Calculated properties

HSE06 with spin–orbit coupling run on Sn3TeSeS [P2_1/m], electrons as charge carriers finished: peak relaxation-time-normalized power factor at 300 K = 4.1 ×10¹⁰ W/(m K² s), peak relaxation-time-normalized power factor at 600 K = 15 ×10¹⁰ W/(m K² s), peak relaxation-time-normalized power factor at 900 K = 29 ×10¹⁰ W/(m K² s)
r2SCAN with spin–orbit coupling run on CaRh2Si2 [I4/mmm], electrons as charge carriers (remark: The undoped crystal's own electrons and holes change the coefficient by 10 μV/K or more up to 10²¹ per cm³ at 300 K, up to 10²¹ at 600 K and up to 10²¹ at 900 K, and the second set's often at heavier doping and lower temperature too. Those values, of which some even have their sign reversed, hang on the overlap, and on giving electrons and holes the same relaxation time. HSE06 gives these bands no gap) finished: peak relaxation-time-normalized power factor at 300 K = 0.0066 ×10¹⁰ W/(m K² s), peak relaxation-time-normalized power factor at 600 K = 0.0029 ×10¹⁰ W/(m K² s)
HSE06 with spin–orbit coupling run on Ti2Ru3As2 [R3m], electrons finished: peak relaxation-time-normalized power factor at 300 K = 16 ×10¹⁰ W/(m K² s), peak relaxation-time-normalized power factor at 600 K = 42 ×10¹⁰ W/(m K² s), peak relaxation-time-normalized power factor at 900 K = 59 ×10¹⁰ W/(m K² s)
r2SCAN with spin–orbit coupling run on La4YN5 [I4], electrons as charge carriers (remark: The undoped crystal's own electrons and holes change the coefficient by 10 μV/K or more up to 10¹⁸ per cm³ at 600 K and up to 10¹⁹ at 900 K, and the second set's often at heavier doping and lower temperature too. Those values hang on the gap, and on giving electrons and holes the same relaxation time. r2SCAN usually makes a gap too narrow. HSE06 gives these bands a gap of 0.92 eV) finished: peak relaxation-time-normalized power factor at 300 K = 3.3 ×10¹⁰ W/(m K² s), peak relaxation-time-normalized power factor at 600 K = 8.8 ×10¹⁰ W/(m K² s), peak relaxation-time-normalized power factor at 900 K = 16 ×10¹⁰ W/(m K² s)
HSE06 with spin–orbit coupling run on SrYCuTeS2 [Cmcm], p-type conduction finished: peak relaxation-time-normalized power factor at 300 K = 10 ×10¹⁰ W/(m K² s), peak relaxation-time-normalized power factor at 600 K = 19 ×10¹⁰ W/(m K² s), peak relaxation-time-normalized power factor at 900 K = 27 ×10¹⁰ W/(m K² s)
r2SCAN with spin–orbit coupling run on DyCuSn [P6_3mc], p-type conduction (remark: The undoped crystal's own electrons and holes change the coefficient by 10 μV/K or more up to 10²⁰ per cm³ at 300 K, up to 10²⁰ at 600 K and up to 10²¹ at 900 K, and the second set's often at heavier doping and lower temperature too. Those values, of which some even have their sign reversed, hang on the overlap, and on giving electrons and holes the same relaxation time. r2SCAN can close a real gap. In the DFT code and without spin-orbit coupling, HSE06 gives these bands no gap) finished: peak relaxation-time-normalized power factor at 300 K = 0.028 ×10¹⁰ W/(m K² s), peak relaxation-time-normalized power factor at 600 K = 0.31 ×10¹⁰ W/(m K² s), peak relaxation-time-normalized power factor at 900 K = 0.64 ×10¹⁰ W/(m K² s)
r2SCAN with spin–orbit coupling run on Tm2NiAs2 [P6_3/mmc], p-type conduction (remark: The undoped crystal's own electrons and holes change the coefficient by 10 μV/K or more up to 10²¹ per cm³ at 300 K, up to 10²¹ at 600 K and up to 10²¹ at 900 K, and the second set's often at heavier doping and lower temperature too. Those values, of which some even have their sign reversed, hang on the overlap, and on giving electrons and holes the same relaxation time. r2SCAN can close a real gap. In the DFT code and without spin-orbit coupling, HSE06 gives these bands no gap) finished: peak relaxation-time-normalized power factor at 300 K = 0.0025 ×10¹⁰ W/(m K² s)
HSE06 with spin–orbit coupling run on alpha-strontium metatantalate, p-type conduction (remark: The holes are so heavy that they may hop rather than move in bands, which the calculation assumes) finished: peak relaxation-time-normalized power factor at 300 K = 12 ×10¹⁰ W/(m K² s), peak relaxation-time-normalized power factor at 600 K = 14 ×10¹⁰ W/(m K² s), peak relaxation-time-normalized power factor at 900 K = 15 ×10¹⁰ W/(m K² s)
HSE06 with spin–orbit coupling run on KSr4(BO3)3 [Ama2], electrons as charge carriers finished: peak relaxation-time-normalized power factor at 300 K = 3.0 ×10¹⁰ W/(m K² s), peak relaxation-time-normalized power factor at 600 K = 8.2 ×10¹⁰ W/(m K² s), peak relaxation-time-normalized power factor at 900 K = 15 ×10¹⁰ W/(m K² s)
HSE06 with spin–orbit coupling run on CsSb(PO4)2 [P-3], p-type conduction finished: peak relaxation-time-normalized power factor at 300 K = 17 ×10¹⁰ W/(m K² s), peak relaxation-time-normalized power factor at 600 K = 19 ×10¹⁰ W/(m K² s)
HSE06 with spin–orbit coupling run on chalcopyrite zinc silicon phosphide [I-42d], electrons as charge carriers finished: peak relaxation-time-normalized power factor at 300 K = 11 ×10¹⁰ W/(m K² s), peak relaxation-time-normalized power factor at 600 K = 32 ×10¹⁰ W/(m K² s), peak relaxation-time-normalized power factor at 900 K = 59 ×10¹⁰ W/(m K² s)
HSE06 with spin–orbit coupling run on K3AuGe4 [Pmmn], holes finished: peak relaxation-time-normalized power factor at 300 K = 18 ×10¹⁰ W/(m K² s), peak relaxation-time-normalized power factor at 600 K = 52 ×10¹⁰ W/(m K² s), peak relaxation-time-normalized power factor at 900 K = 92 ×10¹⁰ W/(m K² s)
r2SCAN with spin–orbit coupling run on ZnGa2GeN4 [I-42m], holes finished: peak relaxation-time-normalized power factor at 300 K = 22 ×10¹⁰ W/(m K² s), peak relaxation-time-normalized power factor at 600 K = 60 ×10¹⁰ W/(m K² s), peak relaxation-time-normalized power factor at 900 K = 93 ×10¹⁰ W/(m K² s)
r2SCAN with spin–orbit coupling run on SiO2 [I-42d], holes finished: peak relaxation-time-normalized power factor at 300 K = 16 ×10¹⁰ W/(m K² s), peak relaxation-time-normalized power factor at 600 K = 31 ×10¹⁰ W/(m K² s), peak relaxation-time-normalized power factor at 900 K = 36 ×10¹⁰ W/(m K² s)
HSE06 with spin–orbit coupling run on strontium yttrium tantalate [P2_1/c], electrons as charge carriers finished: (S²σ/τ)_max at T = 300 K subject to abs(S) ≥ 100 μV/K = 10 ×10¹⁰ W/(m K² s)
HSE06 with spin–orbit coupling run on BaMgS2 [Pmmn], electrons as charge carriers finished: peak relaxation-time-normalized power factor at 300 K = 3.2 ×10¹⁰ W/(m K² s), peak relaxation-time-normalized power factor at 600 K = 9.1 ×10¹⁰ W/(m K² s), peak relaxation-time-normalized power factor at 900 K = 22 ×10¹⁰ W/(m K² s)
HSE06 with spin–orbit coupling run on C8HCsN4O2 [P-1], electrons as charge carriers (remark: The electrons are so heavy that they may hop rather than move in bands, which the calculation assumes) finished: peak relaxation-time-normalized power factor at 300 K = 2.7 ×10¹⁰ W/(m K² s), peak relaxation-time-normalized power factor at 600 K = 3.0 ×10¹⁰ W/(m K² s), peak relaxation-time-normalized power factor at 900 K = 2.7 ×10¹⁰ W/(m K² s)
r2SCAN with spin–orbit coupling run on PZT 50/50 [Cm], electrons as charge carriers finished: peak relaxation-time-normalized power factor at 300 K = 10 ×10¹⁰ W/(m K² s), peak relaxation-time-normalized power factor at 600 K = 28 ×10¹⁰ W/(m K² s), peak relaxation-time-normalized power factor at 900 K = 39 ×10¹⁰ W/(m K² s)
HSE06 hybrid DFT run on Er2O2(CN2) [P-3m1], p-type conduction finished: peak relaxation-time-normalized power factor at 300 K = 19 ×10¹⁰ W/(m K² s), peak relaxation-time-normalized power factor at 600 K = 37 ×10¹⁰ W/(m K² s), peak relaxation-time-normalized power factor at 900 K = 52 ×10¹⁰ W/(m K² s)
HSE06 with spin–orbit coupling run on SrMg(SO4)2 [R-3], p-type conduction (remark: The holes are so heavy that they may hop rather than move in bands, which the calculation assumes) finished: peak relaxation-time-normalized power factor at 300 K = 17 ×10¹⁰ W/(m K² s), peak relaxation-time-normalized power factor at 600 K = 23 ×10¹⁰ W/(m K² s), peak relaxation-time-normalized power factor at 900 K = 23 ×10¹⁰ W/(m K² s)
HSE06 with spin–orbit coupling run on Hg3SiS2F6 [P-3m1], electrons as charge carriers finished: peak relaxation-time-normalized power factor at 300 K = 3.6 ×10¹⁰ W/(m K² s), peak relaxation-time-normalized power factor at 600 K = 9.6 ×10¹⁰ W/(m K² s), peak relaxation-time-normalized power factor at 900 K = 16 ×10¹⁰ W/(m K² s)
HSE06 with spin–orbit coupling run on Cs2PdC2 [P-3m1], electrons finished: peak relaxation-time-normalized power factor at 300 K = 21 ×10¹⁰ W/(m K² s), peak relaxation-time-normalized power factor at 600 K = 49 ×10¹⁰ W/(m K² s), peak relaxation-time-normalized power factor at 900 K = 70 ×10¹⁰ W/(m K² s)
HSE06 with spin–orbit coupling run on bismuth vanadate [Pbcn], p-type conduction finished: peak relaxation-time-normalized power factor at 300 K = 22 ×10¹⁰ W/(m K² s), peak relaxation-time-normalized power factor at 600 K = 44 ×10¹⁰ W/(m K² s), peak relaxation-time-normalized power factor at 900 K = 57 ×10¹⁰ W/(m K² s)
HSE06 with spin–orbit coupling run on MgB9N [R-3m], electrons as charge carriers finished: peak relaxation-time-normalized power factor at 300 K = 9.8 ×10¹⁰ W/(m K² s), peak relaxation-time-normalized power factor at 600 K = 33 ×10¹⁰ W/(m K² s), peak relaxation-time-normalized power factor at 900 K = 64 ×10¹⁰ W/(m K² s)
r2SCAN with spin–orbit coupling run on Sr6CaSn(BO3)6 [R-3], p-type conduction (remark: The holes are so heavy that they may hop rather than move in bands, which the calculation assumes) finished: peak relaxation-time-normalized power factor at 300 K = 4.7 ×10¹⁰ W/(m K² s), peak relaxation-time-normalized power factor at 600 K = 5.4 ×10¹⁰ W/(m K² s), peak relaxation-time-normalized power factor at 900 K = 5.1 ×10¹⁰ W/(m K² s)
HSE06 with spin–orbit coupling run on Y2MgSe4 spinel, electrons as charge carriers finished: peak relaxation-time-normalized power factor at 300 K = 2.4 ×10¹⁰ W/(m K² s), peak relaxation-time-normalized power factor at 600 K = 6.5 ×10¹⁰ W/(m K² s), peak relaxation-time-normalized power factor at 900 K = 15 ×10¹⁰ W/(m K² s)
HSE06 with spin–orbit coupling run on bismuth disulfide [P2_1], electrons as charge carriers finished: (S²σ/τ)_max at T = 600 K subject to abs(S) ≥ 100 μV/K = 15 ×10¹⁰ W/(m K² s)
r2SCAN with spin–orbit coupling run on SrInAsO [P6_3mc], electrons as charge carriers finished: peak relaxation-time-normalized power factor at 300 K = 1.7 ×10¹⁰ W/(m K² s), peak relaxation-time-normalized power factor at 600 K = 5.9 ×10¹⁰ W/(m K² s), peak relaxation-time-normalized power factor at 900 K = 12 ×10¹⁰ W/(m K² s)
r2SCAN with spin–orbit coupling run on SrMoO4 [Cmcm], holes finished: peak relaxation-time-normalized power factor at 300 K = 13 ×10¹⁰ W/(m K² s), peak relaxation-time-normalized power factor at 600 K = 27 ×10¹⁰ W/(m K² s), peak relaxation-time-normalized power factor at 900 K = 33 ×10¹⁰ W/(m K² s)
r2SCAN with spin–orbit coupling run on Sr2CaS3 [P-3m1], p-type conduction finished: (S²σ/τ)_max at T = 300 K subject to abs(S) ≥ 100 μV/K = 9.4 ×10¹⁰ W/(m K² s)
HSE06 with spin–orbit coupling run on La3RhO6 [R-3], electrons as charge carriers (remark: The electrons are so heavy that they may hop rather than move in bands, which the calculation assumes) finished: peak relaxation-time-normalized power factor at 300 K = 8.5 ×10¹⁰ W/(m K² s), peak relaxation-time-normalized power factor at 600 K = 8.4 ×10¹⁰ W/(m K² s), peak relaxation-time-normalized power factor at 900 K = 7.0 ×10¹⁰ W/(m K² s)
HSE06 with spin–orbit coupling run on Sr4SnS5 [I4], holes finished: peak relaxation-time-normalized power factor at 300 K = 27 ×10¹⁰ W/(m K² s), peak relaxation-time-normalized power factor at 600 K = 38 ×10¹⁰ W/(m K² s), peak relaxation-time-normalized power factor at 900 K = 41 ×10¹⁰ W/(m K² s)